| crystal | space group | theory | result |
|---|---|---|---|
| PtSnS2Se2 | P-3m1, trigonal | PBE+D3(BJ) | cell volume (6 atoms) 127.9 Å³ |
| Pb2NbTi3C2 | P3m1, trigonal | DFT-r2SCAN | cell volume (8 atoms) 126.2 Å³ |
| Pd2Co3Si5 | C2/m, monoclinic | MACE-MPA-0 (machine-learned potential) | cell volume (Z = 2) 253.6 Å³ |
| rock-salt BaTe | - | PBE0 | cell volume 349.8 Å³; number of formula units Z 4 |
| layered double perovskite SnCuLa2O6 | - | r²SCAN+U | cell volume (40 atoms) 522.8 Å³ |
| Zn6MgSe7 | R3m, rhombohedral | PET-OMat-S (machine-learned potential) | cell volume (hexagonal axes, 42 atoms) 1012 Å³; volume per atom 24.08 Å³ |
| FeMn2Se4 | I-42m, tetragonal | DFT-r2SCAN | cell volume (14 atoms) 343.3 Å³; volume per atom 24.52 Å³ |
| COSe | R3m, rhombohedral | HSE06+D3 | cell volume (hexagonal axes, Z = 3) 231.1 Å³ |
| hexagonal GeO2 | - | DFT-PBE | cell volume 129.1 Å³; number of formula units Z 3; volume per atom 14.34 Å³ |
| Li5AlTc8N16 | C2/m | r²SCANh | cell volume 559.8 Å³; number of atoms in the cell 60 |
| RhCo4 | I4/m, tetragonal | PET-OMat-S (machine-learned potential) | cell volume (10 atoms) 116.7 Å³ |
| Nb2TaZrN4 | P3m1, trigonal | DFT (LDA) | cell volume 84.55 Å³; number of formula units Z 1; volume per atom 10.57 Å³ |
| HfAl2SrO6 | R32, rhombohedral | DFT-PBE | cell volume (hexagonal axes, Z = 3) 314.3 Å³ |
| Sr2SiO4 | Fddd | r²SCAN+D3(BJ)-ATM | cell volume 838.0 Å³; number of formula units Z 8; volume per atom 14.97 Å³ |
| Hf6CO2 | P-31m, trigonal | DFT-PBEsol | cell volume 137.2 Å³; number of atoms in the cell 9 |
| Cu3TiS4 | P-43m, cubic | optB88-vdW | cell volume 164.4 Å³; number of atoms in the cell 8 |
| ordered Cd0.5Zn0.5O | P3m1, trigonal | PET-OMAD-S (machine-learned potential) | cell volume (4 atoms) 55.39 Å³ |
| Hg3AsS4Cl | P63mc, hexagonal | rev-vdW-DF2 | cell volume (Z = 2) 441.2 Å³ |
| S2O3Cl4 | P-1 | r²SCAN+D4 | cell volume 382.1 Å³; number of formula units Z 2 |
| Ca2HgO2Cl2 | C2/m | MACE-MPA-0+D3(BJ) (machine-learned potential) | cell volume (14 atoms) 290.4 Å³; volume per atom 20.74 Å³ |
| MoVGe4 | C2/m, monoclinic | DFT-r2SCAN | cell volume 177.2 Å³; number of formula units Z 2; volume per atom 14.77 Å³ |
| ZnCu2Pd6 | Fmmm, orthorhombic | PET-OMat-S (machine-learned potential) | cell volume (36 atoms) 517.0 Å³ |
| BiSnAg2In | C2/m, monoclinic | HISS | cell volume (20 atoms) 506.1 Å³ |
| A15 AlMo3 | Pm-3n, cubic | r²SCAN+D3 | cell volume 119.4 Å³; number of atoms in the cell 8 |